DFT results

- Ba8BeSn7O16 (P1): r²SCANh calculated band gap with spin-orbit coupling 2.01 eV, density 5.86 g/cm³, energy above competing phases 104 meV/atom